First-principles data

[r2SCAN] CsCl-type MgLa: volume of the unit cell = 63.15 Å³, number of atoms in the cell = 2
[PET-OMat-S (machine-learned potential)] trigonal NaIrSe₂ [P3̄m1]: volume of the unit cell (4 atoms) = 84.72 Å³
[r2SCAN] Gd5Sn3O [P63/mcm]: volume of the unit cell (Z = 2) = 451.8 Å³
[r2SCAN] triclinic Sr₂Y₂Al₃TaO₁₂ [P1]: volume of the unit cell (20 atoms) = 219.4 Å³
[rSCAN] tetragonal Ga₂AlN₃ [I4̄m2]: volume of the unit cell (12 atoms) = 135.1 Å³
[PBE+D3] rhombohedral Bi₂Te₃ [R3̄m]: volume of the unit cell (hexagonal axes, 15 atoms) = 516.0 Å³, volume per atom = 34.40 Å³
[MACE-MPA-0 (machine-learned potential)] tetragonal Pb₅STe₄ [I4/mmm]: volume of the unit cell = 677.7 Å³, number of formula units Z = 2
[PET-MAD-S 1.6 (machine-learned potential)] tetragonal Cs₄Cu₃AgPo₄ [I4̄2m]: volume of the unit cell (24 atoms) = 843.5 Å³
[r2SCAN] monoclinic CdGeO₃ [C2/c]: volume of the unit cell (Z = 8) = 520.8 Å³
[MACE-MPA-0 (machine-learned potential)] tetragonal BeZnPb₂As₄ [I4̄2m]: volume of the unit cell (16 atoms) = 407.3 Å³
[r2SCAN] tetragonal RbNaBa₂P₂ [P4̄m2]: volume of the unit cell (6 atoms) = 216.1 Å³
[PET-MAD-S 1.6 (machine-learned potential)] AuSn [P21/m]: volume of the unit cell (4 atoms) = 89.15 Å³